[r²SCAN+D3] KH3Se2O6 (Pbcn): unit-cell volume (48 atoms) = 612.0 Å³
[PBEsol] orthorhombic PdCoRuW (Pmmm): volume of the unit cell = 53.16 Å³, number of atoms in the cell = 4
[PBEsol] RbCdIrBr4Cl2 (C2): volume of the conventional unit cell = 578.8 Å³, number of formula units Z = 2
[PBEsol] cubic CdMg₃S₄ (P4̄3m): unit-cell volume = 184.4 Å³, number of atoms in the cell = 8, volume per atom = 23.05 Å³
[r2SCAN] BP3N6 (C2): volume of the unit cell (20 atoms) = 193.0 Å³
[r2SCAN] monoclinic MoY₂O₆ (C2/c): conventional cell volume (Z = 8) = 918.0 Å³
[PET-OMat-S (machine-learned potential)] trigonal PtTa₄C₄Sn (P3m1): conventional cell volume (10 atoms) = 160.2 Å³
[r²SCAN+D4] triclinic HS₂O₃Cl₃ (P1̄): conventional cell volume = 345.1 Å³, number of formula units Z = 2, volume per atom = 19.17 Å³
[MACE-MPA-0 (machine-learned potential)] orthorhombic TaInY₂O₇ (Ama2): unit cell volume (Z = 4) = 589.7 Å³
[r²SCAN+rVV10] K3BrCl2 (I4/mmm): volume of the unit cell (Z = 2) = 382.7 Å³
[PBEsol] tetragonal Ge₃C (P4̄m2): volume of the unit cell (Z = 1) = 67.30 Å³
[PET-MAD-S 1.6 (machine-learned potential)] B2 ZnAu: cell volume V (2 atoms) = 31.20 Å³
[r²SCAN+U] orthorhombic MoF₄ (Fmmm): unit cell volume (20 atoms) = 259.6 Å³
[r²SCAN+rVV10] trigonal PbSi₄C (P3m1): volume of the conventional unit cell (Z = 2) = 222.4 Å³, volume per atom = 18.53 Å³
[AM05] KLaIn2Cl6 (R3): unit cell volume (hexagonal axes, 30 atoms) = 1075 Å³
[HSE06] FeAsO4 (P3121): cell volume = 280.3 Å³, number of atoms in the cell = 18